First-principles data

- Au2ZrHf (No. 99): WC volume of the conventional unit cell 77.05 Å³, number of formula units Z 1
- Ni4Pd (No. 12): DFT (r2SCAN) volume of the conventional unit cell (Z = 2) 115.4 Å³, volume per atom 11.54 Å³
- ThHO (F-43m): DFT (r2SCAN) volume of the conventional unit cell (12 atoms) 172.6 Å³
- Zn2BeSeTe2 (No. 156): hybrid DFT (HSE06) volume of the conventional unit cell 148.4 Å³, number of atoms in the cell 6, volume per atom 24.74 Å³
- SrC6H (P-6m2): DFT (r2SCAN) volume of the conventional unit cell (8 atoms) 85.28 Å³
- Mn3Rb4Cl12 (No. 65): DFT (PBE) volume of the conventional unit cell (38 atoms) 1059 Å³
- zirconium nitride (No. 194): MACE-MPA-0 (machine-learned potential) volume of the conventional unit cell 49.11 Å³, number of atoms in the cell 4, volume per atom 12.28 Å³
- SnHf2SiO8 (No. 119): r²SCAN+D3(BJ)-ATM volume of the conventional unit cell 285.3 Å³, number of formula units Z 2, volume per atom 11.89 Å³
- ZrTa3C4 (Pmmm): DFT (PBE) volume of the conventional unit cell 92.69 Å³, number of atoms in the cell 8
- GaSbBP3 (No. 156): DFT (PBEsol) volume of the conventional unit cell 115.3 Å³, number of formula units Z 1
- Ba4Bi2S7 (R-3m): r²SCAN+rVV10 volume of the conventional unit cell (hexagonal axes) 1163 Å³, number of formula units Z 3
- NiCuZr4 (No. 97): hybrid DFT (HSE06) volume of the conventional unit cell (12 atoms) 224.2 Å³